DFT results

In₃Cu₅O₄ (space group P2, #3) by SevenNet-0 (machine-learned potential) → unit cell volume (Z = 1) 194.4 Å³
BaHfP₂ (space group R3̄m, #166) by vdW-DF-C09 → unit cell volume (hexagonal axes, 12 atoms) 285.8 Å³